compound & symmetry & system & theory & remark & result \\
\hline
Pt$_{6}$MnZr & P4/mmm & - & r2SCAN meta-GGA & - & CIELAB lightness L* 82; redness (a*) 1; CIELAB b* -1; C* value in CIELAB color space 2 \\
Sc3NiRu2In3 & P-62m & - & r2SCAN meta-GGA & - & avg. Bader vol. (Sc) 11.3 Å^3; avg. Bader vol. (Ni) 16.6 Å^3; avg. Bader vol. (Ru) 25.2 Å^3; avg. Bader vol. (In) 21.1 Å^3 \\
cubic CaF$_{2}$ (110) on a rhombohedral Y$_{6}$WO$_{12}$ (10$\bar{1}$1) substrate, coincidence cell 2 & - & - & r2SCAN+rVV10 & - & W$_{sep}$ 1.54 J/m2; shortest film–substrate distance 2.19 Å; interfacial dipole shift 0.0167 eV \\
Ag$_{2}$SrS$_{2}$ & I4$_{1}$/amd & - & mBJ & - & calculated smallest direct gap 2.784 eV \\
cubic Laves phase Co$_{2}$Lu & Fd$\bar{3}$m & - & r2SCAN meta-GGA & - & interband contribution to ε$_{2}$ at 3 eV 12; interband contribution to ε$_{2}$ at 5 eV 7.0 \\
Ca$_{5}$GeBi$_{2}$ & Pnma & - & r2SCAN+rVV10 & - & conduction-band density-of-states effective mass 0.87 mₑ; effective DOS N$_{c}$ (T = 300 K) 2e+19 cm^-3; energy separation between the two lowest conduction bands 0.06 eV; hole effective mass 0.55 mₑ; density-of-states mass m$_{d}$* for holes 1.1 mₑ; effective density of states in the valence band at 300 K 3e+19 cm^-3 \\
Ga$_{5}$Ag$_{3}$Sr$_{2}$ & Ibam & - & r2SCAN meta-GGA & - & orbital-resolved DOS at E$_{F}$ for Sr 4d (eV⁻¹ per Sr atom) 0.43; orbital-resolved DOS at E$_{F}$ for Ag 4d (eV⁻¹ per Ag atom) 0.066; orbital-resolved DOS at E$_{F}$ for Ga 4s (eV⁻¹ per Ga atom) 0.043; orbital-resolved DOS at E$_{F}$ for Ga 4p (eV⁻¹ per Ga atom) 0.44 \\
CrK$_{4}$O$_{4}$ & P$\bar{1}$ & - & r2SCAN+U & - & formation enthalpy -1.85 eV/atom \\
HfVCAs & P63mc & - & r2SCAN meta-GGA & - & occupation n_5d per Hf atom 3.1; occupation n_3d per V atom 3.8; DOS-weighted average of E − E$_{F}$ over occupied V 3d states -2.49 eV; occupation n_2p per C atom 3.3; DOS-weighted average of E − E$_{F}$ over occupied C 2p states -3.89 eV; occupation n_4s per As atom 1.6 \\
pyroxene-type GaBiO$_{3}$ & - & Bi(4f7/2) photoemission peak & HSE06 hybrid DFT & - & electron binding energy with the valence band edge E$_{v}$ taken as zero 155.67 eV \\
Pt$_{2}$VS$_{6}$ & R$\bar{3}$ & spins alternating (10-11) planes & HISS & doubtful: the run may have ended in a false, metastable or unconverged electronic or spin state & largest atomic spin magnetic moment 1.782 Bohr magnetons \\
PdBaO$_{2}$ & Cmcm & - & r2SCAN meta-GGA & - & max. phonon frequency 638 cm-1; highest LO phonon frequency at Γ 638 cm-1; mean phonon frequency 269 cm-1; Debye temperature θ$_{D}$ from the average phonon frequency 516 K; widest gap in the phonon density of states 90 cm-1; vibrational zero-point energy 50.1 meV per atom \\